First-principles data

Formula; Space group; Method; Formation energy [eV/atom]
NiGe3P4; I-42m; r²SCAN; -0.17